r²SCAN predicts that ilmenite-type zinc metatitanate (R-3, No. 148) has an electronic dielectric constant of 5.32, an ε0 − ε∞ of 19.1, a refractive index of 2.31, an optical birefringence of 0.226, a sub-bandgap reflectance of 0.156 and an αel of 7.26 Å³ per formula unit.